Simulation summary

DFT-PBEsol run on Fr3KBr4 [Cmmm] finished: bulk modulus = 13 GPa